Computed values

With DFT-LDA, we obtain for InGa3AsSb3 (P3m1) a unit cell volume (8 atoms) of 220.8 Å³.
With DFT-LDA, we obtain for In₄Si₃O₁₂ (I-43d, no. 220) a unit cell volume (76 atoms) of 905.5 Å³ and a volume per atom of 11.91 Å³.
With RPBE, we obtain for YAu2 (I4/mmm) a unit cell volume (6 atoms) of 131.5 Å³.
With PET-OMat-S (machine-learned potential), we obtain for InBP₂ (R3m, no. 160) a unit cell volume (hexagonal axes, Z = 3) of 219.4 Å³.
Calculations on iridium diboride (Pmmn, no. 59) with TPSS yield a unit cell volume of 57.05 Å³ and a number of formula units Z of 2.
Calculations on SrAl3 (P63/mmc) with r²SCAN yield a unit cell volume of 525.8 Å³ and a number of formula units Z of 6.
With r2SCAN+rVV10, we obtain for La6Sn2ON (Fm-3m) a unit cell volume of 1037 Å³ and a number of atoms in the cell of 40.
Calculations on platinum dialuminide (I4/mcm, no. 140) with PET-MAD-S 1.6 (machine-learned potential) yield a unit cell volume of 194.0 Å³ and a number of formula units Z of 4.
Calculations on Ba₄TiSiO₈ (F222, no. 22) with r²SCAN yield a unit cell volume of 2887 Å³ and a number of atoms in the cell of 56.
Calculations on Sc₆Sb₃As₂Te (C2/m, no. 12) with r²SCAN yield a unit cell volume (Z = 2) of 569.3 Å³.
Calculations on Ca₂La₂Ru (P4/mmm, no. 123) with mBEEF yield a unit cell volume of 178.7 Å³, a number of atoms in the cell of 5 and a volume per atom of 35.74 Å³.
Calculations on Co₃PdSb₁₂ (R-3, no. 148) with r²SCAN yield a unit cell volume (hexagonal axes, Z = 3) of 1156 Å³.